Calculated properties

When rhombohedral Sc4Ru2Zn (R-3m) is calculated with DFT-r2SCAN, the bandwidth of hyperbolic dispersion is 0.00 eV and the average imaginary part of the interband relative permittivity (800–2500 nm) is 29. We ran DFT-r2SCAN on monoclinic Hf2NiIr (P21/m) and found that its bandwidth of hyperbolic dispersion is 0.00 eV and its average imaginary part of the interband relative permittivity (800–2500 nm) is 44. When Ba3Pd2Zn9 (Immm) is calculated with DFT-r2SCAN, the bandwidth of hyperbolic dispersion is 0.00 eV and the average imaginary part of the interband relative permittivity (800–2500 nm) is 40. We ran DFT-r2SCAN on orthorhombic Pd3SbTe (Pmc21) and found that its bandwidth of hyperbolic dispersion is 0.00 eV and its average imaginary part of the interband relative permittivity (800–2500 nm) is 38. When monoclinic Ba2Ag5Zn4 (C2/m) is calculated with DFT-r2SCAN, the bandwidth of hyperbolic dispersion is 0.00 eV and the average imaginary part of the interband relative permittivity (800–2500 nm) is 42. We ran DFT-r2SCAN on monoclinic Au3InGaSn (P21/m) and found that its bandwidth of hyperbolic dispersion is 0.00 eV and its average imaginary part of the interband relative permittivity (800–2500 nm) is 69. We ran DFT-r2SCAN on tetragonal HfCuZn4 (P4/mmm) and found that its bandwidth of hyperbolic dispersion is 0.00 eV and its average imaginary part of the interband relative permittivity (800–2500 nm) is 38. When tetragonal Ca5Au4Ge (P4/mmm) is calculated with DFT-r2SCAN, the bandwidth of hyperbolic dispersion is 0.00 eV and the average imaginary part of the interband relative permittivity (800–2500 nm) is 19. We ran DFT-r2SCAN on tetragonal La2Pd3AgZn4 (P-4m2) and found that its bandwidth of hyperbolic dispersion is 0.00 eV and its average imaginary part of the interband relative permittivity (800–2500 nm) is 41. When orthorhombic AuSb2As (Pmm2) is calculated with DFT-r2SCAN, the bandwidth of hyperbolic dispersion is 0.00 eV and the average imaginary part of the interband relative permittivity (800–2500 nm) is 62. We ran DFT-r2SCAN on hexagonal Sr2Pd6Ge3 (P-62m) and found that its bandwidth of hyperbolic dispersion is 0.00 eV and its average imaginary part of the interband relative permittivity (800–2500 nm) is 33. We ran DFT-r2SCAN on tetragonal Ba2Zn7In (P-4m2) and found that its bandwidth of hyperbolic dispersion is 0.00 eV and its average imaginary part of the interband relative permittivity (800–2500 nm) is 33. We ran DFT-r2SCAN on orthorhombic Y6Ir5Cu (Immm) and found that its bandwidth of hyperbolic dispersion is 0.00 eV and its average imaginary part of the interband relative permittivity (800–2500 nm) is 49. When monoclinic Pt2Cu3Ga (C2/c) is calculated with DFT-r2SCAN, the bandwidth of hyperbolic dispersion is 0.00 eV and the average imaginary part of the interband relative permittivity (800–2500 nm) is 23. We ran r2SCAN+rVV10 on SrPdBi (P-6m2) and found that its bandwidth of hyperbolic dispersion is 0.02 eV and its average imaginary part of the interband relative permittivity (800–2500 nm) is 9.3. We ran DFT-r2SCAN on hexagonal CaEuPd4Tl2 (P-6m2) and found that its bandwidth of hyperbolic dispersion is 0.00 eV and its average imaginary part of the interband relative permittivity (800–2500 nm) is 37. When tetragonal Sr3CaMg2 (P4/mmm) is calculated with DFT-r2SCAN, the bandwidth of hyperbolic dispersion is 0.00 eV and the average imaginary part of the interband relative permittivity (800–2500 nm) is 23. When monoclinic Pd3Pt4Zn2 (C2/m) is calculated with DFT-r2SCAN, the bandwidth of hyperbolic dispersion is 0.00 eV and the average imaginary part of the interband relative permittivity (800–2500 nm) is 51. When hexagonal CaMg3Ag2 (P6/mmm) is calculated with DFT-r2SCAN, the bandwidth of hyperbolic dispersion is 0.00 eV and the average imaginary part of the interband relative permittivity (800–2500 nm) is 34. When NiPd2S2 (Ibam) is calculated with DFT-r2SCAN, the bandwidth of hyperbolic dispersion is 0.00 eV and the average imaginary part of the interband relative permittivity (800–2500 nm) is 36. We ran DFT-r2SCAN on tetragonal LaMg2AuGe (I4mm) and found that its bandwidth of hyperbolic dispersion is 0.36 eV and its average imaginary part of the interband relative permittivity (800–2500 nm) is 23. When tetragonal YPt2Zn9 (I41/amd) is calculated with DFT-r2SCAN, the bandwidth of hyperbolic dispersion is 0.00 eV and the average imaginary part of the interband relative permittivity (800–2500 nm) is 54. When hexagonal Ti6CuSe2 (P-62m) is calculated with DFT-r2SCAN, the bandwidth of hyperbolic dispersion is 0.00 eV and the average imaginary part of the interband relative permittivity (800–2500 nm) is 44. We ran DFT-r2SCAN on orthorhombic Y3RhZn2 (Cmmm) and found that its bandwidth of hyperbolic dispersion is 0.00 eV and its average imaginary part of the interband relative permittivity (800–2500 nm) is 35. When La3PdPt2Sn3 (P-62m) is calculated with DFT-r2SCAN, the bandwidth of hyperbolic dispersion is 0.00 eV and the average imaginary part of the interband relative permittivity (800–2500 nm) is 31. We ran DFT-r2SCAN on orthorhombic Y5ZrRh6 (Immm) and found that its bandwidth of hyperbolic dispersion is 0.00 eV and its average imaginary part of the interband relative permittivity (800–2500 nm) is 33. We ran DFT-r2SCAN on CaCu6As2 (P4/mmm) and found that its bandwidth of hyperbolic dispersion is 0.00 eV and its average imaginary part of the interband relative permittivity (800–2500 nm) is 26. When monoclinic Y6CuSe5 (C2/m) is calculated with DFT-r2SCAN, the bandwidth of hyperbolic dispersion is 0.00 eV and the average imaginary part of the interband relative permittivity (800–2500 nm) is 24. When trigonal Ni2GaTe3 (P-3m1) is calculated with r2SCAN+rVV10, the bandwidth of hyperbolic dispersion is 0.00 eV and the average imaginary part of the interband relative permittivity (800–2500 nm) is 46. When monoclinic Ni3Rh2B2 (C2/m) is calculated with DFT-r2SCAN, the bandwidth of hyperbolic dispersion is 0.00 eV and the average imaginary part of the interband relative permittivity (800–2500 nm) is 55. When ZrCuZn (P-62m) is calculated with DFT-r2SCAN, the bandwidth of hyperbolic dispersion is 0.00 eV and the average imaginary part of the interband relative permittivity (800–2500 nm) is 30.